Computed values

formula, space group, system, method, electron work function [eV]
beta-Cu₄Ti (100), -, t_film = 8.9 Å, r2SCAN, 4.3
orthorhombic Pt₂TiZrSi₂ (010), Pmc2₁, t_film = 22.3 Å, PBEsol, 3.9
hexagonal Re₂WC₂ (101̄5), P6₃/mmc, -, r2SCAN, 4.7
cubic Mn₂ZnSe₄ (110), Fd3̄m, "Se-terminated, with Mn beneath", r2SCAN, 5.4
cubic Al₁₀V (110), Fd3̄m, "VAl₅-terminated, with 5 Al beneath", r2SCAN, 4.4
monoclinic Au₂PdNiBa₈ (001), P2/m, "terminated by a half-occupied layer of Ba, with 2 Ba and NiPd beneath", r2SCAN, 2.3
Ba5Al5Si, P-6m2, "(10-10) surface, ending in half a plane of Ba over 2 Al", r2SCAN, 2.2
tetragonal Ga₄Ca (100), I4/mmm, t_film = 6.5 Å, LDA, 4.4